Computed values

Ti₃HfCN₃ in P4/mmm was studied in r²SCAN, where its cell volume V equals 82.23 Å³, its number of formula units Z equals 1 and its volume per atom equals 10.28 Å³.
Nb₃SBr₄Cl₃ in P3m1 was studied in r2SCAN+rVV10, where its cell volume V equals 263.7 Å³ and its number of atoms in the cell equals 11.
Cs2PbSnBr6 in Fm-3m was studied in r²SCAN, where its cell volume V equals 1628 Å³ and its number of formula units Z equals 4.
Within PET-OMAD-S (machine-learned potential), Pt₂Si₃ in P-3m1 is found to have a cell volume V (5 atoms) of 78.85 Å³.
Within GGA-PBEsol, Li₂Ga₂Se₃S in C2 is found to have a cell volume V (16 atoms) of 354.0 Å³.
L12 YPt₃ was studied in GGA-PBEsol, where its cell volume V equals 67.02 Å³, its number of atoms in the cell equals 4 and its volume per atom equals 16.75 Å³.
Within HSE, HfScRh₂Cu₂Si₄ in C222 is found to have a cell volume V of 294.2 Å³ and a number of atoms in the cell of 20.
Within HSE, HfS2 in Pnma is found to have a cell volume V (Z = 4) of 209.4 Å³.